We ran r2SCAN+U on NaVCl3 in P312, No. 149 and found that its formation energy is -1.77 eV/atom.